First-principles data

When Ni2H (space group P-3m1) is calculated with r2SCAN + SOC, the magnetic anisotropy energy density is -0.53 MJ/m³ and the magnetocrystalline anisotropy energy is -0.038 meV per magnetic atom.

We ran r2SCAN + SOC on CuZn2F8 (space group P-1) and found that its magnetic anisotropy energy density is 0.061 MJ/m³ and its magnetocrystalline anisotropy energy is 0.047 meV per magnetic atom.

We ran r2SCAN + SOC on CaFeAgP (space group P4/nmm) and found that its magnetic anisotropy energy density is 0.32 MJ/m³ and its magnetocrystalline anisotropy energy is 0.15 meV per magnetic atom.

We ran r2SCAN + SOC on Fe3Ni3Ir2 (space group Immm) and found that its magnetic anisotropy energy density is 5.84 MJ/m³ and its magnetocrystalline anisotropy energy is 0.59 meV per magnetic atom.

We ran r2SCAN + SOC on Co6RhPt (space group P4/mmm) and found that its magnetic anisotropy energy density is -1.03 MJ/m³, its magnetocrystalline anisotropy energy is -0.10 meV per magnetic atom and its spin magnetisation is 1.60 T.

We ran r2SCAN + SOC on SrNiRuAs2 (space group I-4m2) and found that its magnetic anisotropy energy density is -0.22 MJ/m³ and its spin magnetisation is 0.06 T.

We ran r2SCAN + SOC on Heusler Ru2MnSi (space group Fm-3m) and found that its magnetic anisotropy energy density is 2.92 MJ/m³ and its magnetocrystalline anisotropy energy is 0.93 meV per magnetic atom.

When monoclinic FePO4 is calculated with r2SCAN + SOC, the magnetic anisotropy energy density is 0.10 MJ/m³ and the magnetocrystalline anisotropy energy is 0.052 meV per magnetic atom.

We ran r2SCAN + SOC on CsRbMnBr4 (space group P21/m) and found that its magnetic anisotropy energy density is 0.011 MJ/m³ and its magnetocrystalline anisotropy energy is 0.017 meV per magnetic atom.

We ran r2SCAN + SOC on Sc2MnCuC (space group P4/mmm) and found that its magnetic anisotropy energy density is -0.36 MJ/m³ and its magnetocrystalline anisotropy energy is -0.18 meV per magnetic atom.

When Ti6MoCo (space group I4/mmm) is calculated with r2SCAN + SOC, the magnetic anisotropy energy density is 0.073 MJ/m³.

We ran r2SCAN + SOC on Ta3Fe8Ga (space group P3m1) and found that its magnetic anisotropy energy density is 1.35 MJ/m³, its magnetocrystalline anisotropy field μ₀H_A is 2.9 T, its magnetic hardness parameter κ is 1.12, its theoretical maximum energy product is 269 kJ/m³ and its spin magnetisation is 1.16 T.

We ran r2SCAN + SOC on V2Rh3Pt3 (space group Pmmm) and found that its magnetic anisotropy energy density is 1.25 MJ/m³, its magnetocrystalline anisotropy energy is 0.44 meV per magnetic atom and its spin magnetisation is 0.11 T.

We ran r2SCAN + SOC on Ba2Mn3As2O2 (space group I4/mmm) and found that its magnetic anisotropy energy density is 0.27 MJ/m³ and its magnetocrystalline anisotropy energy is 0.10 meV per magnetic atom.

When Mn2PdPt (space group I4/mmm) is calculated with r2SCAN + SOC, the magnetic anisotropy energy density is 1.75 MJ/m³ and the magnetocrystalline anisotropy energy is 0.32 meV per magnetic atom.

We ran r2SCAN + SOC on MnGaTaO6 (space group P42nm) and found that its magnetic anisotropy energy density is -0.16 MJ/m³ and its magnetocrystalline anisotropy energy is -0.091 meV per magnetic atom.

When VRh2Zn (space group Pmmm) is calculated with r2SCAN + SOC, the magnetic anisotropy energy density is 0.27 MJ/m³ and the magnetocrystalline anisotropy energy is 0.091 meV per magnetic atom.

When ZrV2Mn3 (space group P4/mmm) is calculated with r2SCAN + SOC, the magnetic anisotropy energy density is 0.35 MJ/m³, the magnetocrystalline anisotropy energy is 0.040 meV per magnetic atom, the magnetocrystalline anisotropy field μ₀H_A is 2.1 T, the magnetic hardness parameter κ is 1.56, the theoretical maximum energy product is 36 kJ/m³ and the spin magnetisation is 0.43 T.

When Ti6CrRu5 (space group Immm) is calculated with r2SCAN + SOC, the magnetic anisotropy energy density is 0.027 MJ/m³, the magnetocrystalline anisotropy energy is 0.029 meV per magnetic atom and the spin magnetisation is 0.09 T.

When LaVSn (space group P4/nmm) is calculated with r2SCAN + SOC, the magnetic anisotropy energy density is -0.82 MJ/m³ and the magnetocrystalline anisotropy energy is -0.42 meV per magnetic atom.

When lindbergite (MnC2O4·2H2O) is calculated with r2SCAN + SOC, the magnetic anisotropy energy density is 0.020 MJ/m³.

We ran r2SCAN + SOC on FePt2Cu2 (space group C2/m) and found that its magnetic anisotropy energy density is 2.09 MJ/m³, its magnetocrystalline anisotropy energy is 0.87 meV per magnetic atom, its magnetocrystalline anisotropy field μ₀H_A is 7.9 T, its magnetic hardness parameter κ is 2.44, its theoretical maximum energy product is 88 kJ/m³ and its spin magnetisation is 0.66 T.

When FeNiAl2 (space group P4/mmm) is calculated with r2SCAN + SOC, the magnetic anisotropy energy density is 0.54 MJ/m³ and the magnetocrystalline anisotropy energy is 0.16 meV per magnetic atom.

When Hf2Co2Ir (space group P4/mbm) is calculated with r2SCAN + SOC, the magnetic anisotropy energy density is 2.32 MJ/m³ and the magnetocrystalline anisotropy energy is 0.55 meV per magnetic atom.